Calculated properties

We ran vdW-DF-cx on tetragonal Au4Lu (I4/mmm) and found that its cell volume V (10 atoms) is 195.7 Å³.
We ran r²SCAN+U on tetragonal CuF6K2Mn (I4/mmm) and found that its cell volume V (20 atoms) is 277.8 Å³.
When cubic GaPbY (F-43m) is calculated with PBEsol, the cell volume V is 317.8 Å³ and the number of formula units Z is 4.
We ran vdW-DF-C09 on tetragonal AuCaSnZn2 (I4mm) (remark: doubtful: it relaxed to a cell whose proportions differ from the given one's by over 8%) and found that its cell volume V (Z = 2) is 209.0 Å³.
We ran r²SCAN on rhombohedral In3Te (R-3m) and found that its cell volume V (hexagonal axes) is 354.2 Å³ and its number of formula units Z is 3.
We ran r²SCAN on tetragonal Ge4Pt3VY2 (P-4m2) and found that its cell volume V is 184.3 Å³, its number of formula units Z is 1 and its volume per atom is 18.43 Å³.
When trigonal Ca2O3Sr (P-3m1) is calculated with r²SCAN, the cell volume V is 89.91 Å³ and the number of formula units Z is 1.
When triclinic Ag4CdHgS4Se4Sn2 (P1) is calculated with PET-MAD-S 1.6+D3(BJ) (machine-learned potential), the cell volume V (16 atoms) is 411.4 Å³ and the volume per atom is 25.71 Å³.
When rhombohedral Ag3K2P2Rb (R-3m) is calculated with r²SCAN+rVV10, the cell volume V (hexagonal axes) is 628.3 Å³ and the number of formula units Z is 3.
We ran SCAN on Mo (Im-3m) and found that its cell volume V is 31.20 Å³, its number of atoms in the cell is 2 and its volume per atom is 15.60 Å³.
When tetragonal S4SnZn2 (I-4) is calculated with r²SCANh, the cell volume V (Z = 2) is 313.0 Å³.
We ran PET-OMat-S (machine-learned potential) on tetragonal MnPd6Sc (P4/mmm) and found that its cell volume V (Z = 1) is 124.6 Å³.